First-principles data

formula	symmetry	functional	result	experiment
TlCaMoCl6	P-31c	r2SCAN with spin–orbit coupling	magnetic anisotropy constant -0.052 MJ/m³; magnetic anisotropy energy -0.086 meV per magnetic atom	-
Zr2Ta	C2/m, #12	r2SCAN	bulk modulus 105 GPa	-
15R-SiC	-	r2SCAN	mean linear thermal expansion (100 K) 0.2 ppm/K; mean linear thermal expansion (200 K) 1.2 ppm/K; mean linear thermal expansion (300 K) 2.4 ppm/K; mean linear thermal expansion (400 K) 3.3 ppm/K; mean linear thermal expansion (500 K) 3.9 ppm/K; mean linear thermal expansion (700 K) 4.6 ppm/K	SiC (phase not stated): linear thermal expansion coefficient 4.7 10⁻⁶/K (average)
CoSO4	Pnma	r2SCAN+U	rms displacement along one axis at 298 K (Co) 0.089 Å; rms displacement along one axis at 298 K (S) 0.071 Å; rms displacement along one axis at 298 K (O) 0.094 Å	-
BaMo2O4	Imma, #74	BEEF-vdW	lowest optical phonon at the zone centre (negative if imaginary) -124.9 cm⁻¹	-
SrPdBi2	Cmcm, #63	r2SCAN+rVV10	states at the Fermi level 0.39 per eV per atom	-
YRh2Sn	I4/mmm	r2SCAN+SOC	density of states within about 0.2 eV of the Fermi level 0.383 states/eV per atom; mean Fermi velocity 5.614 10⁵ m/s	-
Ta3Nb2Fe2	I4/mmm	r2SCAN	plasma frequency 4.13 eV; rms Fermi velocity 3.97 ×10⁵ m/s; resistivity times mean free path 12.3 ×10⁻¹⁶ Ω m²; lowest plasma frequency 2.76 eV; highest plasma frequency 4.67 eV; resistivity times mean free path along best axis 9.77 ×10⁻¹⁶ Ω m²	-